Simulation summary

Compound & Space group & Case & Functional & Remark & Result \\
\hline
Cu$_2$BeSiS$_4$ & I-42m, #121 & S vacancy defect (VS) & r2SCAN with HSE06 band edges & - & number of singly occupied orbitals in the +2 charge state 0.00; number of singly occupied orbitals in the 0 charge state 0.00; number of singly occupied orbitals in the -1 charge state 1; number of singly occupied orbitals in the -2 charge state 0.00 \\
BaPd(SO$_4$)$_2$ & C2/m, #12 & Pd vacancy defect (VPd) & r2SCAN with HSE06 band edges & further charges may be stable & number of singly occupied orbitals in the -1 charge state 1; number of singly occupied orbitals in the -2 charge state 0.00 \\
ordered Hg$_{0.25}$Zn$_{0.75}$Te & Pmn2$_1$, #31 & Te-on-Hg antisite defect (TeHg) & r2SCAN+rVV10 with HSE06 band edges & further charges may be stable & number of singly occupied orbitals in the +2 charge state 0.00; number of singly occupied orbitals in the +1 charge state 1; number of singly occupied orbitals in the 0 charge state 0.00; number of singly occupied orbitals in the -2 charge state 0.00 \\
trirutile MgTa$_2$O$_6$ & - & native Mg interstitial (Mg$_\text{i}$) & r2SCAN with HSE06 band edges & further charges may be stable & number of singly occupied orbitals in the +2 charge state 0.00; number of singly occupied orbitals in the +1 charge state 1 \\
Cu$_2$HgIn$_2$S$_5$ & Cm, #8 & Hg vacancy defect (VHg) & r2SCAN with HSE06 band edges & further charges may be stable & number of singly occupied orbitals in the -1 charge state 1; number of singly occupied orbitals in the -2 charge state 0.00 \\
Li$_3$P$_7$ & P2$_1$2$_1$2$_1$, #19 & O replacing P (OP), site 4a at 0.03 0.93 0.23 & r2SCAN with HSE06 band edges & - & number of singly occupied orbitals in the +1 charge state 0.00; number of singly occupied orbitals in the 0 charge state 1; number of singly occupied orbitals in the -1 charge state 0.00 \\
Sc$_{11}$Nb$_3$O$_{24}$ & P1, #1 & W replacing Nb (WNb), site 1a at 0.61 0.08 0.78 & r2SCAN with HSE06 band edges & further charges may be stable & number of singly occupied orbitals in the +1 charge state 0.00; number of singly occupied orbitals in the 0 charge state 1 \\
GaVO4 & C2/m & V vacancy & r2SCAN with HSE06 band edges & - & number of singly occupied orbitals in the -4 charge state 1; number of singly occupied orbitals in the -5 charge state 0.00 \\
rocksalt RbH & Fm-3m, #225 & Cu at an interstitial site (Cu$_\text{i}$) & r2SCAN+rVV10 with HSE06 band edges & - & number of singly occupied orbitals in the +3 charge state 0.00; number of singly occupied orbitals in the +2 charge state 1; number of singly occupied orbitals in the +1 charge state 0.00; number of singly occupied orbitals in the 0 charge state 1 \\
tetragonal perovskite BaTiO$_3$ & - & Cu replacing Ba (CuBa) & r2SCAN with HSE06 band edges & By its imaginary polar vibration the perfect crystal would distort at 0 K, and these numbers are for the undistorted form & number of singly occupied orbitals in the +1 charge state 0.00; number of singly occupied orbitals in the 0 charge state 1; number of singly occupied orbitals in the -1 charge state 0.00 \\
high-temperature GeSe$_2$ & - & Al replacing Ge (AlGe), site 4e at 0.33 0.69 0.23 & r2SCAN+rVV10 with HSE06 band edges & - & number of singly occupied orbitals in the +1 charge state 0.00; number of singly occupied orbitals in the 0 charge state 1; number of singly occupied orbitals in the -1 charge state 0.00 \\
Tl$_3$BS$_3$ & P2$_1$/m, #11 & native B interstitial (B$_\text{i}$) & r2SCAN with HSE06 band edges & further charges may be stable & number of singly occupied orbitals in the +3 charge state 0.00; number of singly occupied orbitals in the 0 charge state 1 \\
VOF3 & P21/c & interstitial H & r2SCAN+rVV10 with HSE06 band edges & - & number of singly occupied orbitals in the +1 charge state 0.00; number of singly occupied orbitals in the 0 charge state 1 \\
Sc$_2$TeO$_6$ & P4$_2$/mnm, #136 & C replacing O (CO), site 4f at 0.29 0.29 0 & r2SCAN with HSE06 band edges & further charges may be stable & number of singly occupied orbitals in the +4 charge state 0.00; number of singly occupied orbitals in the +2 charge state 0.00; number of singly occupied orbitals in the +1 charge state 1; number of singly occupied orbitals in the -2 charge state 0.00 \\
K$_2$LiInAs$_2$ & Cmce, #64 & In-on-Li antisite defect (InLi) & r2SCAN+rVV10 with HSE06 band edges & further charges may be stable & number of singly occupied orbitals in the +2 charge state 0.00; number of singly occupied orbitals in the +1 charge state 1; number of singly occupied orbitals in the 0 charge state 0.00 \\
AgPbAsS$_3$ & P2$_1$/c, #14 & As vacancy defect (VAs) & r2SCAN with HSE06 band edges & - & number of singly occupied orbitals in the +2 charge state 1; number of singly occupied orbitals in the +1 charge state 0.00; number of singly occupied orbitals in the -1 charge state 0.00; number of singly occupied orbitals in the -3 charge state 0.00 \\
KZn4P3 & R-3m & Ni on Zn's site, site 6c at 0 0 0.2 & r2SCAN with HSE06 band edges & - & number of singly occupied orbitals in the 0 charge state 2; number of singly occupied orbitals in the -1 charge state 1; number of singly occupied orbitals in the -2 charge state 0.00 \\
AlN & - & Si replacing N (SiN) & r2SCAN with HSE06 band edges & further charges may be stable & number of singly occupied orbitals in the +2 charge state 3; number of singly occupied orbitals in the +1 charge state 2; number of singly occupied orbitals in the 0 charge state 1; number of singly occupied orbitals in the -1 charge state 0.00 \\
MgCd2ZnSe4 & I-4 & N on Se's site & r2SCAN+rVV10 with HSE06 band edges & - & number of singly occupied orbitals in the +1 charge state 0.00; number of singly occupied orbitals in the 0 charge state 1; number of singly occupied orbitals in the -1 charge state 0.00 \\
AgAuTeSe3 & P21/m & N on Se's site, site 2e at 0.4 0.25 0.35 & r2SCAN+rVV10 with HSE06 band edges & - & number of singly occupied orbitals in the 0 charge state 1; number of singly occupied orbitals in the -1 charge state 0.00 \\
FeSbSe & P2$_1$/c, #14 & As replacing Se (AsSe) & r2SCAN with HSE06 band edges & Its formation energy is below zero at every Fermi level, so either the crystal takes up this defect in bulk, or a competing phase that would limit it isn't listed & number of singly occupied orbitals in the 0 charge state 1; number of singly occupied orbitals in the -1 charge state 0.00 \\
CdSiP2 & I-42d & Cd vacancy & r2SCAN with HSE06 band edges & - & number of singly occupied orbitals in the +2 charge state 0.00; number of singly occupied orbitals in the -1 charge state 1; number of singly occupied orbitals in the -2 charge state 0.00 \\
chalcopyrite CuAlS$_2$ & I-42d, #122 & N replacing S (NS) & r2SCAN with HSE06 band edges & - & number of singly occupied orbitals in the 0 charge state 1; number of singly occupied orbitals in the -1 charge state 0.00 \\
ordered Mg$_{0.5}$Zn$_{0.5}$Se & Pna2$_1$, #33 & Mg vacancy defect (VMg) & r2SCAN+rVV10 with HSE06 band edges & - & number of singly occupied orbitals in the -1 charge state 1; number of singly occupied orbitals in the -2 charge state 0.00 \\